Cu4 Mg1 S3 in P-43m, #215 by HSE => maximum on-site magnetic moment 0.07 μB, Js 0.05 T
Ga3 Si1 Sr1 in I4mm, #107, wavelength: 800, thickness: 10 by PBE, for the best-conducting or the mean polarisation => Epl of the lowest plasmon mode (best-conducting or average polarization) 12.61 eV
ScHfOs2 in Fm-3m by r²SCAN => ρ 15.02 g cm⁻³, energy of cohesion 7.27 eV atom⁻¹, N(EF) 0.58 per eV per atom
Lu4W3Mo3O24 in P21212 by r²SCAN => computed direct band gap 4.58 eV
(111) Li1 Se1 surface in Fm-3m, #225 by GGA-PBE (remark: perhaps lowered by a distortion) => surface formation energy 0.32 J/m2
zinc blende BAs, (111) biaxial strain, ε = -2.4% by GGA-PBEsol => softest optical mode frequency at q = 0 (negative if unstable) 708.9 cm-1, average κL at 300 K 1201 W/m-K, κph(300 K) perpendicular to the c axis 1212 W/m-K, c-axis κ_lat at 300 K 1177 W/m-K, isotopically pure lattice thermal conductivity κ_pure at 300 K, averaged over x, y and z 1367 W/m-K [expt.: BAs (zincblende, F-43m): thermal conductivity = 1000 W/(m K) (single crystal, grown by chemical vapor transport); unstrained BAs (F-43m): thermal conductivity = 1000 W/(m K); unstrained BAs (cubic, F-43m): thermal conductivity = 1300 W/(m K)]
alpha-Zr in P6_3/mmc, #194, (0001) biaxial strain, ε = +1% by EAM (force field) => energy difference ΔE with respect to the unstrained lattice 2.231 meV atom⁻¹, average in-plane stress (tensile positive) 1.538 GPa
Gd3 In1 N1 in Pm-3m, #221 by r²SCAN => ρ 8.60 g cm⁻³, E_compound − E_competing phases -76 meV atom⁻¹, energy of cohesion 4.93 eV atom⁻¹, N(EF) 0.31 per eV per atom
Cl1 Nb1 O5 W1 in Pm, #6 by r2SCAN+rVV10 => E_f -2.37 eV atom⁻¹
AlB2-type TiB2, P = 3 GPa by GGA-PBEsol => electronic density of states near the Fermi level (within about 0.2 eV) 0.128 states/eV per atom, direction-averaged ωp 3.604 eV, in-plane Drude plasma frequency 3.710 eV, ħω_p,c 3.382 eV, ρ0λ averaged over transport directions 22.91 10⁻¹⁶ Ω m², (ρλ)_ab 21.06 10⁻¹⁶ Ω m²
B2 MgAu in Pm-3m, -0.8% uniaxial strain along [001] by GGA-PBEsol (remark: without LO-TO splitting) => ω_max(Γ) 205 cm-1
MoTe2, doped with 10^20.7 cm⁻³ Nb, grown at 425 °C with anion share 0.3 and 10^0 bar of hydrogen, annealed at 425 °C by VASP (PBEsol) => log₁₀ of the hole density in cm⁻³ 20.70, EA − EV 0.0592 eV, supersaturation expressed as a chemical potential difference -0.231 eV
cubic V3Si by GGA-PBEsol (remark: without LO-TO splitting) => ω_max(Γ) 352 cm-1
Br2 I2 In3 Tl1 in P2_1/m, #11 by r2SCAN+rVV10, averaged at 300 K => average effective mass of holes 0.32 mₑ
Fe1 S2 Tl1 in C2/m, #12 by r2SCAN+rVV10 => effective mass of electrons 3.09 mₑ
N2 Si1 Zn1 in R3m, #160, (0001) biaxial strain, ε = -3% by SevenNet-l3i5+D3(BJ) (machine-learned potential) => average volume per atom 10.0 A^3/atom
Ag4 In1 Pd1 Zn4 in P4mm, #99 by PBEsol, at 300 K with vibrations => finite-temperature volume V at 300 K (DFT-PBEsol, vibrations included) 15.95 A^3/atom
F1 O2 Pa1 in Fm-3m, #225 by r²SCAN => total magnetic moment per atom 0.00 μB per atom
Hg1 Mn1 S2 in R3m, #160 by r2SCAN+rVV10, averaged at 300 K => average effective mass of holes 0.84 mₑ
Ca1 I2 Li2 Te1 in R3m, #160 by r2SCAN+rVV10 with independent particles and HSE06's gap => ε∞ (IPA) 4.08, Abbe number Vd 18.7, polarization-dependent absorption edge shift 0.03 eV, optical absorption coefficient α at 589 nm 0.00 per μm
Ca1 Mg4 Sb2 Sn1 in R-3m, #166 by vdW-DF-cx => E_f -0.55 eV atom⁻¹
I2 Mg1 Sb2 in R-3m, #166, temperature: 300, bands: hse06, carriers: holes, doping: 19 by strained cells' levels (r2SCAN, without spin-orbit coupling) => DP constant for holes 3.4 eV
Co2 H1 in I4_1/amd, #141 by r²SCAN => total magnetic moment per atom 1.07 μB per atom
As1 Mo2 Ta3 W4 in P4/nmm, #129 by r²SCAN => ρ 15.63 g cm⁻³, energy of cohesion 7.16 eV atom⁻¹, N(EF) 0.35 per eV per atom
ordered Na0.5Li0.5N3 in P-1, #2 by r2SCAN+rVV10 => ρ 1.98 g cm⁻³, E_compound − E_competing phases 35 meV atom⁻¹, energy of cohesion 4.13 eV atom⁻¹
τ-boride Ni20Al3B6 by r²SCAN => ρ 7.84 g cm⁻³, E_compound − E_competing phases -18 meV atom⁻¹, energy of cohesion 5.26 eV atom⁻¹, N(EF) 0.44 per eV per atom
scheelite-type NaIO4 in I41/a by r²SCAN => computed energy band gap 2.65 eV
Ag2 Hg3 Y3 in P-62m, #189 by r2SCAN+rVV10 => total magnetic moment per atom 0.00 μB per atom
fluorite-type PtAl2 by GGA-PBEsol => intrinsic resistivity at 300 K 6.8 uOhm cm
Cl2 Nb1 Se2 Ta1 in P3m1, #156 by r2SCAN+D4 => E_f -1.25 eV atom⁻¹
Li2PbZnO4 in I-4, (114) surface by r2SCAN+rVV10 (remark: may be polar) => surface formation energy 1.35 J/m2
Ca1 H1 I1 in P4/nmm, #129 by rev-vdW-DF2 => computed direct band gap 3.40 eV